Computed values

[r2SCAN] B2BeMn2 (space group I4_1/amd): unit cell volume (Z = 4) = 166.6 Å³
[PBE] rock salt potassium hydride: unit cell volume (8 atoms) = 185.1 Å³, volume per atom = 23.14 Å³